Computed values

r2SCAN run on MgGeP₂ (P-4m2) finished: ωLO,max = 438 cm⁻¹
r²SCAN and r²SCAN+rVV10 run on MgZnSe2 (I-42d) finished: ωLO,max = 329 cm⁻¹
r2SCAN run on Nb₂CaO₆ (C2/m) finished: ωLO,max = 898 cm⁻¹
r2SCAN run on HfAg₂F₆ (P-62m) finished: ωLO,max = 475 cm⁻¹